Calculated properties

Sb4S3SeTe2 (R3m, No. 160)
functional: N12-SX
theoretical Eg: 0.33 eV

potassium thallium tin chloride (K2Tl2SnCl6) (C2/m, No. 12)
functional: HSE
theoretical Eg: 3.48 eV

scandium trialuminide (ScAl3) (R-3m, No. 166)
functional: HISS+SOC
theoretical Eg: 0.00 eV

(11-20)-oriented Eu2O2S surface (P-3m1, No. 164), 3.8 Å thick film
functional: HSE
remark: doubtful
theoretical Eg: 1.90 eV

cesium potassium silver fluoride (Cs4KAg3F12) (I4/mmm, No. 139)
functional: HSE
theoretical Eg: 1.66 eV

sodium barium phosphide (Na4BaP2) (R-3m, No. 166)
functional: r²SCAN
theoretical Eg: 1.43 eV

CaZn2 intermetallic (Fd-3m, No. 227)
functional: LDA (VWN)
theoretical Eg: 0.00 eV

rhombohedral perovskite LaCuO3
functional: vdW-DF-cx
theoretical Eg: 0.00 eV

MnNbO3F (P21/m)
functional: HSE
theoretical Eg: 3.74 eV

Rn (Im-3m, No. 229), at 6 gigapascals
functional: LAK
theoretical Eg: 5.32 eV

Zr3CoNi2Al3 intermetallic (P-62m, No. 189)
functional: BEEF-vdW
theoretical Eg: 0.00 eV

dibarium germanate (Ba2GeO4) (I4/mmm, No. 139), with the lattice vectors of Ba2SnO4
functional: HSE
theoretical Eg: 3.67 eV

Bi3O4At (P4/mmm)
functional: HSE
theoretical Eg: 1.25 eV

elemental iron (Fe) (Fm-3m, No. 225), at 2.5 gigapascals
functional: r²SCAN
remark: doubtful
theoretical Eg: 0.00 eV
lab value: Fe (Im-3m) at ambient pressure: band gap = 0 eV (a metal, no gap)

Mg4Au3Bi intermetallic (R-3m, No. 166)
functional: r²SCAN
theoretical Eg: 0.00 eV

CaFeGa4 (Pmma)
functional: r²SCAN
theoretical Eg: 0.00 eV

K3PO3Se (P2_1/m, No. 11)
functional: HSE
theoretical Eg: 4.49 eV

hafnium zirconium niobium nitride (HfZr2NbN4) (P4/mmm, No. 123)
functional: HSE
theoretical Eg: 0.00 eV

lanthanum oxysulphide (La2O2S) (P6_3/mmc, No. 194)
functional: HSE
theoretical Eg: 3.90 eV

YTa2Rh3 intermetallic (P4/mmm, No. 123)
functional: r²SCAN
theoretical Eg: 0.00 eV

FrNpTe2 (P63/mmc)
functional: HSE
theoretical Eg: 1.22 eV

TaTi (P-3m1), 4 + 4 superlattice
functional: vdW-DF3-opt1
theoretical Eg: 0.00 eV

V5Ir intermetallic (Cmmm, No. 65), at 8 gigapascals
functional: rSCAN
theoretical Eg: 0.00 eV

Ti6PtIn intermetallic (Fm-3m, No. 225)
functional: r²SCAN
theoretical Eg: 0.00 eV